Calculated properties

ordered Ag₂Te₀.₅Se₂.₅ (space group I4/m)
functional: r²SCAN
d_NN(Ag–Se): 2.73 Å
d_NN(Te–Se): 2.78 Å

Ta₂VIr₃Ge₃ (010) (space group Imm2)
functional: r²SCAN
surface energy γ: 2.47 J/m^2

K2Mg5Sn3 (space group I4/mmm), holes
functional: r2SCAN + spin-orbit coupling
remark: The undoped crystal's own electrons and holes change the coefficient by 10 μV/K or more up to 10²¹ per cm³ at 300 K, up to 10²¹ at 600 K and up to 10²¹ at 900 K, and the second set's often at heavier doping and lower temperature too. Those values, of which some even have their sign reversed, hang on the overlap, and on giving electrons and holes the same relaxation time. r2SCAN can close a real gap. HSE06 gives these bands no gap
thermoelectric power at room temperature and a carrier density of 1e+19 cm⁻³: 2 uV/K
thermoelectric power at room temperature and a carrier density of 1e+20 cm⁻³: 12 uV/K
thermoelectric power at room temperature and a carrier density of 1e+21 cm⁻³: 16 uV/K

Y₄GaN₃ (space group P6₃/mmc)
functional: HSE
calculated band-gap energy: 0.00 eV

1L-SnSe on a Td-MoTe₂ electrode
functional: r2SCAN+rVV10
unrelaxed interfacial cleavage energy: 0.374 J/m^2
interfacial spacing: 3.103 Å
work function Φ of the contact: 4.782 eV
sheet-induced vacuum level shift: -0.122 eV

ZnCr₂Se₄ (space group Fd3̄m)
functional: rVV10
Cr spin magnetic moment m_s: 2.80 μB
expt.: ordered moment = 3 μB (for Cr, 4.2 K)

Sc2SnS (space group R-3m)
functional: r²SCAN
reflectivity at 450 nm: 49 %
reflectivity at 550 nm: 57 %
reflectivity at 633 nm: 59 %
reflectivity at 650 nm: 59 %

NiRu2B2 (space group P4/mbm)
functional: r²SCAN
average volume per atom: 9.6 Å³ per atom

Sn2O3 (space group C2/m), holes
functional: HSE06 + spin-orbit coupling
maximum power factor divided by relaxation time at room temperature: 19 ×10¹⁰ W/(m K² s)
maximum power factor divided by relaxation time at 600 K: 38 ×10¹⁰ W/(m K² s)
maximum power factor divided by relaxation time at 900 K: 51 ×10¹⁰ W/(m K² s)

stillwellite-type barium borophosphate
functional: r²SCAN
density of states effective mass for electrons: 0.49 m0
N_C (300 K): 8.7e+18 cm^-3
energy separation between the two lowest conduction bands: 0.70 eV
m_h*: 2.2 m0
density-of-states mass m_d* for holes: 2.4 m0
effective density of states in the valence band at room temperature: 9.6e+19 cm^-3

Na₈TiAs₄ (space group Fd3̄m)
functional: r²SCAN
dE_g/dP: 37.4 meV/GPa
calculated ∂E_g/∂(ln V): -1.03 eV
calculated a_V (lowest direct gap): -3.37 eV
modulus of hydrostatic compression: 27.5 GPa

CrIrPt₂ (space group P4/mmm)
functional: r²SCAN
on-site magnetic moment m_Cr: 2.86 μB
on-site magnetic moment m_Ir: -0.26 μB
on-site magnetic moment m_Pt: -0.06 μB